4H-SiC (P6₃mc), sulfur replacing carbon adjacent to an interstitial hydrogen atom by HSE (remark: S_C–H_i(+3) is lower with its parts further apart) → pair binding energy (S_C (q = +2) + Hᵢ (q = +1) ⇌ (S_C–Hᵢ) (q = +3), energy released on pairing) -0.78 eV
MgCdO2 (Pmmn) by GGA-PBEsol → bulk elastic modulus 149 GPa